Computed values

Zr3TaC4 (Pm-3m) | DFT (r2SCAN) | electrons per atom (filled shells, Zr 4d) 2.8 | electrons per atom (filled shells, Ta 5d) 3.5 | electrons per atom (filled shells, C 2p) 3.3 | band centre from the Fermi level (filled shells, C 2p) -3.41 eV
Ag2HgGeS4 (I-42m), -3% biaxial strain in the (001) plane | DFT (r2SCAN) | lowest optical phonon at the zone centre (negative if imaginary) 20.68 cm⁻¹